Simulation summary

Q: What does r2SCAN+rVV10 with HSE06 band edges give for La on the Sr site in ZnSr<sub>2</sub>P<sub>2</sub> (Ibam) (in the growth regime where the defect forms most readily)?
A: The formation energy with the Fermi level at midgap is 0.38 eV.

Task: estimate the r2SCAN+rVV10 result for GeSb<sub>2</sub>Te<sub>4</sub> (R3m).
Answer: square root of the per-axis mean-square displacement (MSD) of Ge at 298 K 0.123 angstrom, square root of the per-axis mean-square displacement (MSD) of Sb at 298 K 0.124 angstrom and square root of the per-axis mean-square displacement (MSD) of Te at 298 K 0.111 angstrom

Task: estimate the PBEsol result for Ca<sub>3</sub>PIBr<sub>2</sub> (P4/mmm) (remark: doubtful).
Answer: average electronic part of the relative permittivity 5.505 and orientationally averaged refractive index in the long-wavelength limit 2.346

Q: What does HSE06 give for a complex of Na on the Zn site and an O-site vacancy in wurtzite ZnO (P6<sub>3</sub>mc)?
A: The metastable (+/0) donor level above the valence band is 2.36 eV, the metastable (+/0) donor level below the conduction band is 0.17 eV, the metastable (0/-) acceptor level above the valence band is 1.97 eV and the metastable (0/-) acceptor level below the conduction band is 0.56 eV.

Task: estimate the r²SCAN result for YPt8As2 (C2/m).
Answer: V/N 17.1 Å3/atom

Task: estimate the r2SCAN+rVV10 result for ordered Cs<sub>1.5</sub>Rb<sub>0.5</sub>CdCl<sub>4</sub> (P-3m1).
Answer: mean Bader atomic volume of cesium 42.8 Å³, mean Bader atomic volume of rubidium 25.1 Å³, mean Bader atomic volume of cadmium 20.2 Å³ and mean Bader atomic volume of chlorine 38.5 Å³

Q: What does HSE06 give for P on the Se site in ordered Mg<sub>0.25</sub>Cd<sub>0.75</sub>S<sub>0.5</sub>Se<sub>0.5</sub> (Amm2) (substitution level 1/8)?
A: The theoretical largest gap near E<sub>F</sub> is 1.710 eV and the theoretical HOMO-LUMO gap is 0.000 eV.

Task: estimate the r²SCAN result for Co2Ni2Pt3 (C2/m).
Answer: magnetic moment 0.94 μB/atom

Task: estimate the HSE06 result for an As-site vacancy in chalcopyrite-ordered In<sub>0.5</sub>Ga<sub>0.5</sub>As.
Answer: (+/0) donor level above the valence band 0.86 eV and (+/0) donor level below the conduction band 0.00 eV

Task: estimate the r²SCAN result for GaZr<sub>4</sub>Si (P4/mcc).
Answer: plasma energy ħω_p 3.56 eV, root-mean-square Fermi velocity 3.63 ×10⁵ m/s, resistivity–mean free path product (ρλ) 14.9 ×10⁻¹⁶ Ω m², minimum plasma frequency 3.23 eV, maximum plasma frequency 4.13 eV and resistivity scaling figure of merit ρλ for the best axis 12.1 ×10⁻¹⁶ Ω m²

Q: What does r2SCAN shifted to the HSE06 gap give for KZnAlF6 (Pnma)?
A: The direct absorption onset at α = 1 μm⁻¹ is 8.76 eV, the theoretical absorption onset relative to the band gap is 1.11 eV, the direct absorption onset at α = 10 μm⁻¹ is 9.41 eV, the absorption coefficient at 589 nm from direct transitions is 0.00 per μm and the maximum theoretical PV efficiency for a 0.5-micrometer-thick absorber (direct absorption only) is 0.0 %.

Task: estimate the r²SCAN result for NpHfN2Te (P21/m).
Answer: ΔE to next VB (same spin) 0.27 eV

Task: estimate the r²SCAN result for TaZrMg (Cmme).
Answer: Ta–Ta nearest-neighbor distance 2.78 angstrom, minimum Zr–Ta interatomic distance 2.92 angstrom and Mg–Mg nearest-neighbor distance 2.99 angstrom

Q: What does r²SCAN give for MnZn2Al (P4/mmm)?
A: The saturation magnetization is 0.63 T and the spin polarization P at the Fermi energy is -22 %.

Q: What does HSE06 give for MgSeO<sub>4</sub> (I-4)?
A: The theoretical E<sub>g</sub> (direct) is 6.301 eV.

Task: estimate the r2SCAN+U result for MoTlF<sub>4</sub> (C2/c).
Answer: mean Bader atomic volume of thallium 28.4 Å³, mean Bader atomic volume of molybdenum 12.8 Å³ and mean Bader atomic volume of fluorine 14.4 Å³

Q: What does r²SCAN give for AuIrB (Fddd)?
A: The product of resistivity and electron mean free path along the least favourable axis is 36.4 ×10⁻¹⁶ Ω m².

Q: What does r²SCAN give for Y2MgCu2 (Cmmm)?
A: The elastic modulus c<sub>11</sub> is 76.4 GPa, the elastic modulus c<sub>12</sub> is 56.7 GPa, the elastic modulus c<sub>13</sub> is 59.0 GPa, the elastic modulus c<sub>22</sub> is 96.4 GPa, the elastic modulus c<sub>23</sub> is 31.5 GPa and the elastic modulus c<sub>33</sub> is 76.0 GPa.

Task: estimate the r2SCAN, against HSE06's band edges result for Al on the Si site in ordered Ge<sub>0.5</sub>Si<sub>0.5</sub>S<sub>2</sub> (I-4).
Answer: donor CTL below the CB minimum 2.88 eV, acceptor ionization energy ΔE<sub>A</sub> from the valence band edge 0.86 eV and energy separation between the deepest defect level and the nearest band edge 0.86 eV

Q: What does RPA@r2SCAN give for cubic TiCaO<sub>3</sub> (Pm-3m)?
A: The ΔH<sub>f</sub> is -3.31 eV atom⁻¹.
When TiCaO3 (β) is measured, the formation enthalpy is -1660.6 kJ/mol (298 K).

Task: estimate the r²SCAN result for a complex of N on the C site and the N interstitial in 4H-SiC.
Answer: (2+/+) double donor level above the valence band 0.07 eV and (+/0) donor level above the valence band 0.45 eV

Task: estimate the r²SCAN result for Al on Hf's site next to W on Hf's site in HfZrO4 (Pc) (an ordered alloy) (remark: some electrons of Al_Hf–W_Hf(-4) may be the host's own; Al_Hf–W_Hf(-4) may not be converged; some electrons of Al_Hf–W_Hf(-5) may be the host's own; Al_Hf–W_Hf(-5) may not be converged).
Answer: (4-/5-) transition level above the valence band 4.51 eV

Task: estimate the rev-vdW-DF2 result for Sc<sub>2</sub>STe<sub>2</sub> (R-3m) ((0001)-plane biaxial strain: +1.6%).
Answer: D(E) averaged from about 0.2 eV below to about 0.2 eV above E<sub>F</sub> 0.139 states/eV per atom, strain energy per atom 3.201 meV per atom and average in-plane stress (tensile positive) 1.376 GPa

Task: estimate the r²SCAN result for AgPd<sub>4</sub>La<sub>2</sub>Si<sub>3</sub> (P-4m2).
Answer: imaginary part of the interband dielectric function at 0.5 eV 78, imaginary part of the interband dielectric function at 0.75 eV 47, imaginary part of the interband dielectric function at 1 eV 23, imaginary part of the interband dielectric function at 1.25 eV 20, imaginary part of the interband dielectric function at 1.5 eV 15 and imaginary part of the interband dielectric function at 2 eV 11

Task: estimate the r²SCAN result for the (101) surface of LaIrCu (Imma).
Answer: workfunction 2.68 eV

Q: What does r2SCAN+rVV10 shifted to the HSE06 gap give for In<sub>2</sub>CsBr<sub>3</sub> (Pmc2<sub>1</sub>)?
A: The theoretical absorption onset relative to the band gap is 0.39 eV, the direct absorption onset at α = 10 μm⁻¹ is 2.84 eV, the absorption coefficient at 589 nm from direct transitions is 0.00 per μm and the maximum theoretical PV efficiency for a 0.5-micrometer-thick absorber (direct absorption only) is 12.5 %.

Q: What does r²SCAN give for WCo3 (Pmmn)?
A: The main component V<sub>zz</sub> of the EFG tensor at W is -4.51 ×10²¹ V/m² and the electric field gradient asymmetry η at the tungsten nucleus is 0.73.

Q: What does r²SCAN give for ordered LaAu<sub>2</sub>Sn<sub>0.5</sub>Ge<sub>1.5</sub> (P-4m2)?
A: The electronic density of states at the Fermi level N(E<sub>F</sub>) is 0.38 per eV per atom.

Q: What does r2SCAN+U give for CrZnNaF<sub>6</sub> (P-31c)?
A: The E above hull is 3 meV per atom and the crystallographic density D<sub>x</sub> is 3.73 g cm⁻³.

Task: estimate the r²SCAN result for TiTaRh (C2/m).
Answer: electronic density of states at the Fermi level N(E<sub>F</sub>) 0.67 per eV per atom

Task: estimate the r2SCAN with HSE06 band edges result for Al on Si's site in Sr3Ta6Si4O26 (P-62m) (in the growth that favours it most) (remark: further charges may be stable).
Answer: defect formation energy at the valence band maximum (q = 0) 1.77 eV and defect formation energy at the valence band maximum (q = -1) 2.98 eV

Task: estimate the GLLB-SC result for PtNaPS<sub>4</sub> (I4/mcm).
Answer: theoretical E<sub>g</sub> (direct) 2.800 eV